MgNb2O6 [Pbcn], Nb on Mg's site
functional: DD-RSH-CAM
(+2/+3) level relative to the valence band maximum: 4.02 eV
(+2/+3) level's depth below the conduction band minimum: 2.51 eV
(+1/+2) level relative to the valence band maximum: 4.61 eV
(+1/+2) level's depth below the conduction band minimum: 1.92 eV
(0/+1) level relative to the valence band maximum: 4.96 eV
(0/+1) level's depth below the conduction band minimum: 1.57 eV

monoclinic Sr5Pd2Zn5 [C2/m, No. 12]
functional: DFT (r2SCAN)
mean Sr Bader volume: 21.9 Å³
mean Pd Bader volume: 30.1 Å³
mean Zn Bader volume: 32.0 Å³

CaMnC2O6 [R-3]
functional: G0W0+BSE
lowest direct exciton binding energy: 1.449 eV
optical gap (lowest bright exciton): 5.944 eV
BSE refractive index at 589 nm: 1.644
experiment: refractive index 1.727 (kutnohorite, at 589 nm, in the basal plane)

CuPd(110) bonded to LiNbO3(11−20)
functional: r2SCAN+rVV10
remark: this method failed a lab check: a work of adhesion's change between two substrates
work of separation: 0.99 J/m2
work of adhesion (limited to the metal's work of cohesion): 0.99 J/m2
wetting angle: 120 °

cubic cesium hexafluorotitanate(IV) (Cs2TiF6) [Fm-3m, No. 225], electrons
functional: HSE06 + spin-orbit coupling
remark: The electrons are so heavy that they may hop rather than move in bands, which the calculation assumes
maximum PF/τ at 300 K: 3.0 ×10¹⁰ W/(m K² s)
maximum PF/τ at 600 K: 1.8 ×10¹⁰ W/(m K² s)
maximum PF/τ at 900 K: 1.2 ×10¹⁰ W/(m K² s)

monoclinic silver orthothioantimonite (Ag3SbS3) [P2_1/c, No. 14], electrons
functional: r2SCAN + spin-orbit coupling
thermopower at 900 K for a doping level of 1e+18 cm⁻³: -718 μV/K
thermopower at 900 K for a doping level of 1e+19 cm⁻³: -520 μV/K
thermopower at 900 K for a doping level of 1e+20 cm⁻³: -324 μV/K
thermopower at 900 K for a doping level of 1e+21 cm⁻³: -137 μV/K

tetragonal WCr2PtP [P4/mmm, No. 123]
functional: TM
DOS within ~0.4 eV of EF: 1.105 states/eV per atom
largest on-site spin moment: 2.064 μB

La7Te8 [Fm-3m]
functional: r2SCAN+rVV10
compression modulus: 51 GPa

cubic TiMn [Pm-3m, No. 221]
functional: DFT (r2SCAN)
Fermi-level density of states: 0.87 per eV per atom

rhombohedral MgHf4Te8 [R-3m, No. 166]
functional: hybrid DFT (HSE06)
theoretical band-gap energy (incl. SOC): 0.00 eV

trigonal SnGeTe3 [P-31m, No. 162]
functional: r2SCAN+rVV10
upper limit of the phonon spectrum: 276 cm^-1
centroid of the phonon DOS: 110 cm^-1
θD (from mean phonon frequency): 210 K
widest gap in the phonon density of states: 46 cm^-1
zero-point energy (ZPE): 20.4 meV atom⁻¹
specific isochoric heat capacity cv at T = 298 K: 0.211 J g⁻¹ K⁻¹

Sr4SnTe5 [I4]
functional: r2SCAN+rVV10 shifted to the HSE06 gap
refractive index perpendicular to the c axis at 589 nm: 2.95
refractive index for 589 nm light polarised parallel to the c-axis: 4.13

monoclinic Y(OH)Se [P2_1/m, No. 11]
functional: DFT (r2SCAN)
mh* (∥ b): 0.38 m0
m*h,a: 1.0 m0
effective mass of holes along c*: 26 m0

rhombohedral GeAs2Te4 [R-3m, No. 166], -1% axial strain in the [11-20] direction
functional: hybrid DFT (HSE06)
theoretical Eg^dir: 0.468 eV

PdCm2O4 [Cmce]
functional: hybrid DFT (HSE06)
theoretical smallest direct gap: 1.33 eV

monoclinic NbWV2O8 [Cm, No. 8], F_O (site 4 of 8), 1 of 24 replaced
functional: r2SCAN+rVV10
DOS within ~0.4 eV of EF: 0.259 states/eV per atom
DOS spin polarization near EF: 87.78 %
total magnetization of the cell: 15.99 μB
largest on-site spin moment: 1.914 μB

trigonal CaTi(PO4)2 [P-3m1, No. 164]
functional: hybrid DFT (HSE06)
theoretical bandgap energy: 3.7 eV

cubic NbPtCu4 [F-43m, No. 216]
functional: DFT (r2SCAN)
Fermi-level density of states: 0.65 per eV per atom

Hf0.619Cr0.381Se2 [P-3m1], random alloy
functional: r2SCAN+rVV10
mean first-shell distance R for Hf–Se pairs: 2.65 Å
mean first-shell distance R for Cr–Se pairs: 2.54 Å

cubic ScHfRh2 [Fm-3m, No. 225]
functional: DFT (r2SCAN)
cell volume per atom: 17 Å³ per atom

tetragonal Zn5SeS4 [I-4m2, No. 119], Se_Zn, site 4e, (x, y, z) = (0, 0, 0.2), μ limit with the lowest defect E_form
functional: r2SCAN with HSE06 band edges
formation energy for EF in the middle of the band gap: 2.06 eV

orthorhombic TaTi3Co12 [Immm, No. 71], under 4.5 GPa pressure
functional: DFT-PBEsol
DOS within ~0.4 eV of EF: 1.296 states/eV per atom
DOS spin polarization near EF: -34.62 %
largest on-site spin moment: 1.171 μB

gillespite-type CaCrSi4O10
functional: r2SCAN+U
ratio of bulk modulus to shear modulus: 2.82
longitudinal sound velocity vL: 7.33 km s⁻¹
transverse speed of sound: 3.60 km s⁻¹
average elastic wave velocity vm: 4.04 km s⁻¹
Debye temperature TD: 512 K
minimum lattice thermal conductivity κ_min: 1.5 W m-1 K-1

orthorhombic C12H8Br2CoN4 [Pnnm, No. 58]
functional: r2SCAN+rVV10
theoretical smallest direct gap: 1.64 eV